| Crystal | Theory | Remark | Result |
|---|---|---|---|
| In$_{0.125}$Ga$_{0.875}$P–GaAs$_{0.1875}$P$_{0.8125}$ heterointerface (substrate: AlAs$_{0.0625}$P$_{0.9375}$(001)) | HSE06 with spin–orbit coupling | - | band offset CBM(second layer) − CBM(first layer) 0.014 eV; band offset VBM(first layer) − VBM(second layer) -0.084 eV; calculated band gap E$_g$ of the first layer 2.190 eV; calculated band gap E$_g$ of the second layer 2.120 eV |
| β-Al0.75In0.5Ga0.75O3/β-Al1.25Ga0.75O3 on β-Ga2O3(010) | a dielectric-dependent hybrid with spin–orbit coupling | - | band offset CBM(second layer) − CBM(first layer) 1.304 eV; calculated band gap E$_g$ of the first layer 4.960 eV; calculated band gap E$_g$ of the second layer 6.367 eV |
| β-Al$_{0.25}$Ga$_{1.75}$O$_3$–β-Al$_{0.75}$In$_{0.25}$GaO$_3$ heterointerface (substrate: β-Al$_{0.5}$Ga$_{1.5}$O$_3$(001)) | a dielectric-dependent hybrid with spin–orbit coupling | - | band offset CBM(second layer) − CBM(first layer) 0.218 eV; calculated band gap E$_g$ of the first layer 5.35 eV; calculated band gap E$_g$ of the second layer 5.58 eV |
| SrZr$_{0.25}$Ge$_{0.75}$O$_3$–K$_{0.5}$Ag$_{0.5}$TaO$_3$ heterointerface (substrate: K$_{0.5}$Ag$_{0.5}$TaO$_3$(001)) | a dielectric-dependent hybrid with spin–orbit coupling | this method failed a lab check: barrier for electrons | band offset CBM(second layer) − CBM(first layer) -0.798 eV |
| Hg$_{0.625}$Zn$_{0.375}$Se$_{0.125}$Te$_{0.875}$–Hg$_{0.625}$Cd$_{0.375}$S$_{0.375}$Te$_{0.625}$ heterointerface (substrate: Zn$_{0.4375}$Cd$_{0.5625}$Te(001)) | HSE06 with spin–orbit coupling | - | band offset CBM(second layer) − CBM(first layer) -0.280 eV; band offset VBM(first layer) − VBM(second layer) 0.185 eV; calculated band gap E$_g$ of the first layer 0.342 eV; calculated band gap E$_g$ of the second layer 0.246 eV |
| In$_{0.3125}$Ga$_{0.6875}$As$_{0.75}$Sb$_{0.25}$–In$_{0.125}$Al$_{0.75}$Ga$_{0.125}$As$_{0.625}$Sb$_{0.375}$ heterointerface (substrate: In$_{0.25}$Al$_{0.75}$As$_{0.75}$Sb$_{0.25}$(001)) | HSE06 with spin–orbit coupling | - | band offset CBM(second layer) − CBM(first layer) 0.776 eV; band offset VBM(first layer) − VBM(second layer) 0.259 eV; calculated band gap E$_g$ of the second layer 1.53 eV |
| Al$_{0.6875}$Ga$_{0.3125}$As–MgS heterointerface (substrate: Ge(110)) | HSE06 with spin–orbit coupling | this method failed a lab check: barrier for electrons | band offset CBM(second layer) − CBM(first layer) 0.102 eV |
| GaAs$_{0.125}$P$_{0.875}$–AlP heterointerface (substrate: Al$_{0.625}$Ga$_{0.375}$P(001)) | HSE06 with spin–orbit coupling | - | band offset CBM(second layer) − CBM(first layer) -0.605 eV; band offset VBM(first layer) − VBM(second layer) 0.706 eV; calculated band gap E$_g$ of the first layer 2.133 eV; calculated band gap E$_g$ of the second layer 2.234 eV |
| In$_{0.1875}$Al$_{0.8125}$As–GaAs$_{0.8125}$Sb$_{0.1875}$ heterointerface (substrate: GaAs$_{0.8125}$Sb$_{0.1875}$(001)) | HSE06 with spin–orbit coupling | - | band offset CBM(second layer) − CBM(first layer) -0.348 eV; band offset VBM(first layer) − VBM(second layer) -0.687 eV; calculated band gap E$_g$ of the first layer 1.971 eV; calculated band gap E$_g$ of the second layer 0.935 eV |
| In$_{0.625}$Ga$_{0.375}$Sb–InAs$_{0.4375}$Sb$_{0.5625}$ heterointerface (substrate: In$_{0.625}$Ga$_{0.375}$Sb(001)) | HSE06 with spin–orbit coupling | a layer has next to no gap | band offset CBM(second layer) − CBM(first layer) -0.327 eV; band offset VBM(first layer) − VBM(second layer) 0.169 eV; calculated band gap E$_g$ of the first layer 0.127 eV; calculated band gap E$_g$ of the second layer -0.031 eV |
| Si$_{0.09375}$Ge$_{0.90625}$–Si$_{0.21875}$Ge$_{0.78125}$ heterointerface (substrate: Si$_{0.5}$Ge$_{0.5}$(001)) | HSE06 with spin–orbit coupling | - | band offset CBM(second layer) − CBM(first layer) -0.0557 eV; band offset VBM(first layer) − VBM(second layer) 0.132 eV; calculated band gap E$_g$ of the first layer 0.756 eV; calculated band gap E$_g$ of the second layer 0.832 eV |
| LaAl$_{0.25}$Lu$_{0.75}$O$_3$–La$_{0.5}$Bi$_{0.5}$Ga$_{0.5}$Y$_{0.5}$O$_3$ heterointerface (substrate: PbZr$_{0.5}$Sn$_{0.5}$O$_3$(001)) | a dielectric-dependent hybrid with spin–orbit coupling | this method failed a lab check: barrier for electrons | band offset CBM(second layer) − CBM(first layer) -2.214 eV |
| BiYO$_3$–Sr$_{0.5}$Pb$_{0.5}$ZrO$_3$ heterointerface (substrate: Sr$_{0.5}$Pb$_{0.5}$ZrO$_3$(001)) | a dielectric-dependent hybrid with spin–orbit coupling | this method failed a lab check: barrier for electrons | band offset CBM(second layer) − CBM(first layer) 0.497 eV |
| Ba$_{0.5}$Sr$_{0.5}$Hf$_{0.25}$Ti$_{0.75}$O$_3$–SrSnO$_3$ heterointerface (substrate: GdScO$_3$(001)) | a dielectric-dependent hybrid with spin–orbit coupling | this method failed a lab check: barrier for electrons | band offset CBM(second layer) − CBM(first layer) 0.160 eV |
| Si$_{0.75}$Ge$_{0.25}$–Si$_{0.34375}$Ge$_{0.65625}$ heterointerface (substrate: Si$_{0.5625}$Ge$_{0.4375}$(001)) | HSE06 with spin–orbit coupling | - | band offset CBM(second layer) − CBM(first layer) 0.311 eV; band offset VBM(first layer) − VBM(second layer) -0.341 eV; calculated band gap E$_g$ of the first layer 0.910 eV; calculated band gap E$_g$ of the second layer 0.879 eV |
| Si$_{0.28125}$Ge$_{0.71875}$–Si$_{0.75}$Ge$_{0.25}$ heterointerface (substrate: Si$_{0.75}$Ge$_{0.25}$(001)) | HSE06 with spin–orbit coupling | - | band offset CBM(second layer) − CBM(first layer) -0.216 eV; band offset VBM(first layer) − VBM(second layer) 0.485 eV; calculated band gap E$_g$ of the first layer 0.750 eV; calculated band gap E$_g$ of the second layer 1.020 eV |
| Ge$_{0.9375}$Sn$_{0.0625}$–Si$_{0.53125}$Ge$_{0.46875}$ heterointerface (substrate: Si$_{0.25}$Ge$_{0.75}$(001)) | HSE06 with spin–orbit coupling | - | band offset CBM(second layer) − CBM(first layer) -0.273 eV; band offset VBM(first layer) − VBM(second layer) 0.560 eV; calculated band gap E$_g$ of the first layer 0.521 eV; calculated band gap E$_g$ of the second layer 0.807 eV |
| In$_{0.5625}$Ga$_{0.4375}$As–Al$_{0.3125}$Ga$_{0.6875}$P$_{0.125}$Sb$_{0.875}$ heterointerface (substrate: InP(001)) | HSE06 with spin–orbit coupling | - | band offset CBM(second layer) − CBM(first layer) 0.954 eV; band offset VBM(first layer) − VBM(second layer) -0.573 eV; calculated band gap E$_g$ of the first layer 0.601 eV; calculated band gap E$_g$ of the second layer 0.983 eV |
| Sr0.5Ca0.5SnO3/Ba0.5Pb0.5HfO3 on PrScO3(001) | a dielectric-dependent hybrid with spin–orbit coupling | this method failed a lab check: barrier for electrons | band offset CBM(second layer) − CBM(first layer) 0.663 eV |
| Hg0.125Zn0.8125Cd0.0625S0.4375Te0.5625/Zn0.375Cd0.625S0.4375Se0.375Te0.1875 on InP(001) | HSE06 with spin–orbit coupling | - | band offset CBM(second layer) − CBM(first layer) -0.404 eV; band offset VBM(first layer) − VBM(second layer) 0.377 eV; calculated band gap E$_g$ of the first layer 1.606 eV; calculated band gap E$_g$ of the second layer 1.579 eV |
| KNbO$_3$–Y$_{0.5}$Bi$_{0.5}$Sc$_{0.75}$Lu$_{0.25}$O$_3$ heterointerface (substrate: SrTiO$_3$(001)) | a dielectric-dependent hybrid with spin–orbit coupling | this method failed a lab check: barrier for electrons | band offset CBM(second layer) − CBM(first layer) 2.327 eV |
| In0.3125Al0.1875Ga0.5P/Ge on Ge(110) | HSE06 with spin–orbit coupling | this method failed a lab check: barrier for electrons | band offset CBM(second layer) − CBM(first layer) -0.367 eV |
| In$_{0.0625}$Ga$_{0.9375}$N–In$_{0.1875}$Al$_{0.4375}$Ga$_{0.375}$N heterointerface (substrate: GaN(10−10)) | HSE06 with spin–orbit coupling | - | band offset CBM(second layer) − CBM(first layer) 0.103 eV; calculated band gap E$_g$ of the first layer 2.991 eV; calculated band gap E$_g$ of the second layer 3.281 eV |
| BaSn$_{0.75}$Ge$_{0.25}$O$_3$–SrZrO$_3$ heterointerface (substrate: SrZrO$_3$(001)) | a dielectric-dependent hybrid with spin–orbit coupling | this method failed a lab check: barrier for electrons | band offset CBM(second layer) − CBM(first layer) 3.328 eV |